Simulation summary

NbTeSe in P3m1; r2SCAN+rVV10; unscreened plasma frequency 3.72 eV; Fermi-surface rms average of v_F 4.26 ×10⁵ m/s; product of electrical resistivity ρ and carrier mean free path λ 15.9 ×10⁻¹⁶ Ω m²; smallest principal plasma frequency 2.32 eV; plasma frequency along the direction where it is highest 4.25 eV; ρ_0λ along the best axis 12.6 ×10⁻¹⁶ Ω m²
Ba2Ni2Ag in Immm; r2SCAN; unscreened plasma frequency 2.92 eV; Fermi-surface rms average of v_F 4.11 ×10⁵ m/s; product of electrical resistivity ρ and carrier mean free path λ 26.3 ×10⁻¹⁶ Ω m²; smallest principal plasma frequency 1.71 eV; plasma frequency along the direction where it is highest 3.50 eV; ρ_0λ along the best axis 20.1 ×10⁻¹⁶ Ω m²
Zr2TiNb in Fm-3m; r2SCAN; unscreened plasma frequency 5.13 eV; Fermi-surface rms average of v_F 4.59 ×10⁵ m/s; product of electrical resistivity ρ and carrier mean free path λ 8.86 ×10⁻¹⁶ Ω m²; transport spin polarisation 1 %
LaSc2Zr in R3m; r2SCAN; unscreened plasma frequency 3.08 eV; Fermi-surface rms average of v_F 3.04 ×10⁵ m/s; product of electrical resistivity ρ and carrier mean free path λ 16.7 ×10⁻¹⁶ Ω m²; smallest principal plasma frequency 1.99 eV; plasma frequency along the direction where it is highest 3.50 eV; ρ_0λ along the best axis 13.4 ×10⁻¹⁶ Ω m²
Ba3CuIn2 in C2/c; r2SCAN; unscreened plasma frequency 1.81 eV; Fermi-surface rms average of v_F 2.58 ×10⁵ m/s; product of electrical resistivity ρ and carrier mean free path λ 41.4 ×10⁻¹⁶ Ω m²; smallest principal plasma frequency 1.21 eV; plasma frequency along the direction where it is highest 2.41 eV; ρ_0λ along the best axis 25.0 ×10⁻¹⁶ Ω m²
MoPt12Ga3 in P4/mmm; r2SCAN; unscreened plasma frequency 2.89 eV; Fermi-surface rms average of v_F 2.95 ×10⁵ m/s; product of electrical resistivity ρ and carrier mean free path λ 19.0 ×10⁻¹⁶ Ω m²; smallest principal plasma frequency 2.11 eV; plasma frequency along the direction where it is highest 3.21 eV; ρ_0λ along the best axis 15.8 ×10⁻¹⁶ Ω m²
La2Mg3Rh2 in C2/m; r2SCAN; unscreened plasma frequency 3.10 eV; Fermi-surface rms average of v_F 4.17 ×10⁵ m/s; product of electrical resistivity ρ and carrier mean free path λ 22.5 ×10⁻¹⁶ Ω m²; smallest principal plasma frequency 2.79 eV; plasma frequency along the direction where it is highest 3.42 eV; ρ_0λ along the best axis 19.6 ×10⁻¹⁶ Ω m²
Pd6Ge2As in P-62m; r2SCAN; unscreened plasma frequency 4.32 eV; Fermi-surface rms average of v_F 7.89 ×10⁵ m/s; product of electrical resistivity ρ and carrier mean free path λ 21.5 ×10⁻¹⁶ Ω m²; smallest principal plasma frequency 4.06 eV; plasma frequency along the direction where it is highest 4.45 eV; ρ_0λ along the best axis 19.7 ×10⁻¹⁶ Ω m²
Ta2Fe3Al in P63/mmc; r2SCAN; unscreened plasma frequency 1.93 eV; Fermi-surface rms average of v_F 2.07 ×10⁵ m/s; product of electrical resistivity ρ and carrier mean free path λ 30.6 ×10⁻¹⁶ Ω m²; smallest principal plasma frequency 1.83 eV; plasma frequency along the direction where it is highest 2.11 eV; ρ_0λ along the best axis 25.8 ×10⁻¹⁶ Ω m²
SrPtSn3 in I4mm; r2SCAN; unscreened plasma frequency 4.09 eV; Fermi-surface rms average of v_F 7.02 ×10⁵ m/s; product of electrical resistivity ρ and carrier mean free path λ 22.5 ×10⁻¹⁶ Ω m²; smallest principal plasma frequency 3.81 eV; plasma frequency along the direction where it is highest 4.22 eV; ρ_0λ along the best axis 22.0 ×10⁻¹⁶ Ω m²
YSc12Zr5 in C2/m; r2SCAN; unscreened plasma frequency 2.14 eV; Fermi-surface rms average of v_F 2.05 ×10⁵ m/s; product of electrical resistivity ρ and carrier mean free path λ 25.1 ×10⁻¹⁶ Ω m²; smallest principal plasma frequency 1.12 eV; plasma frequency along the direction where it is highest 2.49 eV; ρ_0λ along the best axis 18.5 ×10⁻¹⁶ Ω m²
Cr3Co3B4 in Amm2; r2SCAN; unscreened plasma frequency 2.74 eV; Fermi-surface rms average of v_F 2.12 ×10⁵ m/s; product of electrical resistivity ρ and carrier mean free path λ 15.1 ×10⁻¹⁶ Ω m²; smallest principal plasma frequency 2.53 eV; plasma frequency along the direction where it is highest 3.09 eV; ρ_0λ along the best axis 12.0 ×10⁻¹⁶ Ω m²
FeVSe4 in Cm; r2SCAN+rVV10; unscreened plasma frequency 1.37 eV; Fermi-surface rms average of v_F 2.27 ×10⁵ m/s; product of electrical resistivity ρ and carrier mean free path λ 66.4 ×10⁻¹⁶ Ω m²; smallest principal plasma frequency 1.08 eV; plasma frequency along the direction where it is highest 1.73 eV; ρ_0λ along the best axis 42.9 ×10⁻¹⁶ Ω m²
Nb6RuZn in Pm-3; r2SCAN; unscreened plasma frequency 3.77 eV; Fermi-surface rms average of v_F 4.26 ×10⁵ m/s; product of electrical resistivity ρ and carrier mean free path λ 15.6 ×10⁻¹⁶ Ω m²
Ti2Ga3 in P4/m; r2SCAN; unscreened plasma frequency 3.59 eV; Fermi-surface rms average of v_F 3.87 ×10⁵ m/s; product of electrical resistivity ρ and carrier mean free path λ 15.8 ×10⁻¹⁶ Ω m²; smallest principal plasma frequency 2.93 eV; plasma frequency along the direction where it is highest 3.88 eV; ρ_0λ along the best axis 14.5 ×10⁻¹⁶ Ω m²
CaTaAs2 in R-3m; r2SCAN; unscreened plasma frequency 3.49 eV; Fermi-surface rms average of v_F 4.43 ×10⁵ m/s; product of electrical resistivity ρ and carrier mean free path λ 20.0 ×10⁻¹⁶ Ω m²; smallest principal plasma frequency 1.65 eV; plasma frequency along the direction where it is highest 4.11 eV; ρ_0λ along the best axis 14.5 ×10⁻¹⁶ Ω m²